Compound & Symmetry & Case & Functional & Remark & Result \\
\hline
L12 CoNi3 & Pm-3m & - & r2SCAN+DMFT at 600 K with a fixed double counting & - & magnetic ions' share of the states at the poorer edge of the gap by DMFT, taken as 0 if there is no gap or a wide band sets it 0.00 % \\
Cs$_2$Bi$_2$O$_5$ & P1 & - & HSE & - & volume 23.6 Å³/atom \\
ScNbNi$_2$Sn$_2$ & R3m & absolute temperature 600 K & r²SCAN & - & cubic forces at classical thermal displacements percent of harmonic 18; four phonon percent of heat carrying phonons scattering 5; tunnelling percent of conductivity 3 \\
BaAlAu2Zn & I-4m2 & on the lattice of BaMgAu2Zn & LDA & - & density of states within about 0.2 eV of the Fermi level 0.520 states/eV per atom \\
Y$_2$Sc$_2$Te$_3$Se$_2$S$_2$ & P2/m & - & r²SCAN & - & lattice thermal conductivity in its best direction at 300 K by the Boltzmann equation in r2SCAN 3.68 W/(m K) \\
RuAsTe & P2$_1$ & - & r²SCAN & doubtful & mean electron mass 1.86 m_e \\
Ag$_4$AuIn & C2/m & - & r²SCAN & - & electrons per atom (filled shells, In 5p) 2.6; band centre from the Fermi level (filled shells, In 5p) -3.49 eV \\
CaNi$_2$RuO$_6$ & R3 & - & r2SCAN+U & - & shear modulus 60.5 GPa; Young's modulus 160 GPa; Poisson ratio 0.33; density 5.41 g/cm³; hydrostatic bulk modulus 151 GPa; universal anisotropy index 0.25 \\
MgO & - & complex of a B atom occupying a Mg lattice site and an Al atom occupying a Mg lattice site & PBE0 & Al_Mg–B_Mg(-1) has rearranged away from the named sites; Al_Mg–B_Mg can rearrange into a lower defect & metastable transition level above valence band (0/-1) 6.12 eV; metastable transition level above valence band (-1/-2) 6.74 eV \\
Zn$_4$InAs$_3$ & R$\bar{3}$m & - & r²SCAN & has imaginary modes; without LO-TO splitting & top optical phonon 221 cm-1 \\
a-Si$_{0.44}$Y$_{0.42}$La$_{0.14}$O$_{0.933}$N$_{0.525}$ & - & - & r²SCAN & a learned potential made the glass & formation energy -2.692 eV/atom \\
C$_8$H$_4$N$_8$Tl$_2$ & C2/c & - & r2SCAN+rVV10 & - & mean Bader basin volume (Tl) 28.5 Å³; mean Bader basin volume (C) 9.8 Å³; mean Bader basin volume (N) 12.9 Å³; mean Bader basin volume (H) 6.4 Å³ \\
Ca$_2$Sb$_2$S$_5$ & P2$_1$/c & Te atom occupying a Sb lattice site, Wyckoff position 4e at (0.38, 0.66, 0.95) & r2SCAN+rVV10 with HSE06 band edges & further charges may be stable & zero phonon line (hole capture at charge -1) 1.12 eV; relaxation energy (hole capture at charge -1) 0.64 eV; mean phonon energy (hole capture at charge -1) 16 meV; lower bound on the Huang Rhys factor (hole capture at charge -1) 39.2; classical barrier to nonradiative capture (hole capture at charge -1) 0.09 eV; emission peak if radiative (hole capture at charge -1) 0.48 eV \\
SrCaAgP & F$\bar{4}$3m & - & r²SCAN & - & density 4.428 g/cm³; mean distance to the nearest neighbour 3.190 Å; lattice constant a 7.367 Å; mean distance from the P site to its 8 nearest neighbours 3.190 Å \\
Ag$_2$ScInO$_4$ & P$\bar{3}$m1 & N atom occupying an O lattice site, crystallographic site 2d, x/a = 1/3, y/b = 2/3, z/c = 0.41 & r2SCAN with HSE06 band edges & further charges may be stable & transition level above valence band (0/-1) 0.80 eV; transition level below conduction band (0/-1) 1.38 eV \\
AlAs & - & complex of a vacancy on the As sublattice and a vacancy on the Al sublattice & r²SCAN & - & transition level above valence band (+2/+1) 0.07 eV; transition level above valence band (+1/0) 0.40 eV; transition level above valence band (0/-2) 0.94 eV \\
Ho$_5$Os$_4$Ge$_{10}$ & P4/mbm & - & r²SCAN & - & shear modulus 52.8 GPa; Young's modulus 139 GPa; Poisson ratio 0.32; density 10.6 g/cm³; hydrostatic bulk modulus 129 GPa; universal anisotropy index 0.37 \\
Ga$_2$Al$_4$O$_8$(O$_2$) & Pnnm & - & HSE & - & electronic permittivity 2.73; refractive index 1.65; birefringence 0.084; reflectance below the gap 0.060; electronic polarisability 16.8 Å³ per formula unit \\
Rb$_2$LiRhCl$_6$ & P$\bar{3}$m1 & - & r2SCAN+rVV10 & - & quadrupole coupling size (Li) 0.038 MHz; highest NQR line (Li) 0.019 MHz; field gradient Vzz (Rh) 0.60 ×10²¹ V/m²; field gradient's asymmetry (Rh) 0.00; field gradient Vzz (Cl) 18.3 ×10²¹ V/m²; field gradient's asymmetry (Cl) 0.11 \\
Cs$_3$(B$_{12}$H$_{12}$)Br & R$\bar{3}$m & - & r²SCAN & without LO-TO splitting & top optical phonon 2597 cm-1 \\
CsKH$_2$I$_4$ & I422 & - & PET-MAD-S 1.6 (machine-learned potential) & - & energy of formation -0.99 eV/atom \\
Au$_5$AlSn$_2$ & C2/m & - & r²SCAN & - & states at the Fermi level per eV per atom of its element (Au 5d) 0.079; states at the Fermi level per eV per atom of its element (Al 3p) 0.37; states at the Fermi level per eV per atom of its element (Sn 5s) 0.093; states at the Fermi level per eV per atom of its element (Sn 5p) 0.43 \\
1T-CrTe$_2$ & P$\bar{3}$m1 & freestanding sheet, 1 ML & r2SCAN+rVV10 & - & density of states within about 0.2 eV of the Fermi level 0.418 states/eV per atom; spin polarisation near the Fermi level 50.36 %; largest spin moment on one atom 3.041 μB \\
Ta$_4$WRu$_3$ & I4/mmm & - & HISS & - & density of states within about 0.4 eV of the Fermi level 0.466 states/eV per atom \\
4H-SiC & - & complex of interstitial F and a B atom occupying a C lattice site & HSE & B_C–F_i(+4) may not be converged & binding energy (positive if they attract) (B_C(+1) + F_i(+1) + 2 h⁺ → B_C–F_i(+4)) 2.77 eV \\
Pt$_2$Al$_3$ & - & thin film exposing the (11$\bar{2}$0) face, approximately 8 Å thick, with Cu on the outermost Al sites & GGA-PBEsol & - & mean distance to the nearest neighbour 2.464 Å; height between the outermost atoms 6.150 Å; distance from a replaced site to the nearest atom of the rest of the film 2.542 Å \\
Sn(PF$_6$)F & P1 & - & r²SCAN & - & refractive indices for light polarised (at θ = 49° from z and φ = 72° from x) 1.575; refractive indices for light polarised (at θ = 61° from z and φ = −47° from x) 1.583; refractive indices for light polarised (at θ = 55° from z and φ = −160° from x) 1.592 \\
SbAsTeSe$_2$ & R3m & - & r2SCAN+rVV10 & - & bulk modulus 36 GPa \\
ScPd$_4$Al$_3$ & R$\bar{3}$m & - & r²SCAN & - & states at the Fermi level per eV per atom of its element (Sc 3d) 0.63; states at the Fermi level per eV per atom of its element (Pd 4d) 0.20; states at the Fermi level per eV per atom of its element (Al 3p) 0.36 \\
CaThN2 & I41/amd & - & r²SCAN & - & volume 16.7 Å³/atom \\
Ca$_4$Y$_3$S$_8$ & C2/m & - & r²SCAN & - & bulk modulus 68 GPa \\
ZrIn$_3$ & I4/mmm & - & r²SCAN & - & rms displacement at 298 K (Zr, c) 0.072 Å; rms displacement at 298 K (Zr, perpendicular to c) 0.076 Å; rms displacement at 298 K (In, c) 0.099 Å; rms displacement at 298 K (In, perpendicular to c) 0.089 Å \\